Computed values

CoUS₃ [No. 62] by PBEsol+U → static ε_r 28.7
NbNiCuAl [F-43m] by DFT-PBEsol → lowest q = 0 optical phonon frequency ν_opt (minus sign if imaginary) 139.0 cm⁻¹
Tl3La2NdSe6 [C2/m] by r²SCAN+rVV10 → CBM effective mass 1.00 mₑ
wolframite InTaO₄ [No. 13], interstitial tantalum by r²SCAN with HSE06 band edges (remark: further charges may be stable) → E(0/+) - E_VBM 4.46 eV, E_CBM - E(0/+) 0.84 eV
Zr₆C₅ [No. 12] by DFT-r2SCAN → calculated density 6.393 g/cm³, mean nearest-neighbour (NN) spacing 2.272 Å, cell length a 5.787 Å, b-axis length 10.00 Å, c-axis lattice parameter 5.786 Å, β (conventional cell) 109.6 deg
Al2O3 [C2/m] by DFT-r2SCAN → static ε_r 7.7 [experiment: Al2O3 (phase not stated): static permittivity = 10 (alumina)]
W₂CoRuCu₃Ni [No. 12] by DFT-PBEsol → net magnetic moment μ 0.09 μB/atom
Hf₂ON₂ [No. 1] by DFT-HSE06 → theoretical E_g 3.10 eV
Mg14FeBi [P-6m2] by DFT-r2SCAN → net magnetic moment μ 0.18 μB/atom
Zr4Zn3 [P6/mmm] by DFT-r2SCAN (remark: the magnetic order is undecided) → maximum local magnetic moment 0.18 Bohr magnetons, magnetization 0.00 T, Fermi-level spin polarization magnitude 0.00 %, energy of the lowest non-ferromagnetic order relative to the ferromagnetic state -6 meV per magnetic atom
CsTl3U2Te6 [C2/m] by r²SCAN+rVV10 → ΔE_hull 57 meV/atom, crystal binding energy relative to isolated atoms 3.68 eV per atom, calculated density 7.23 g/cm³, formation energy E_f calculated with spin–orbit coupling (SOC) -0.747 eV per atom
Cs₃BaPb₂Cl₉ [No. 164] by r²SCAN+rVV10 → V_zz at the Ba nucleus -8.57 ×10²¹ V/m², η_Q(Ba) 0.00, Ba quadrupolar coupling constant C_Q (absolute value) 48.9 MHz, position of the highest-frequency peak in the barium NQR spectrum 24.4 MHz, V_zz at the Pb nucleus 0.65 ×10²¹ V/m², η_Q(Pb) 0.00
Li2TaNbO6 [P4mm] by DFT-r2SCAN → static ε_r 30.6
Sc₆Se₂S₃ [No. 12] by DFT-r2SCAN → elastic stiffness C44 59.4 GPa, elastic stiffness C55 62.3 GPa, elastic stiffness C66 42.5 GPa, elastic stiffness C15 -21.5 GPa, elastic stiffness C25 20.5 GPa, elastic stiffness C35 -2.2 GPa
NaCaIrH₆ [No. 216] by DFT-r2SCAN → ΔE_hull 0.0 meV/atom, crystal binding energy relative to isolated atoms 3.35 eV per atom, calculated density 4.70 g/cm³, formation energy E_f calculated with spin–orbit coupling (SOC) -0.647 eV per atom
KSr(CO₃)₂ [No. 15] by DFT-r2SCAN → theoretical band gap in the semiconducting spin channel 6.14 eV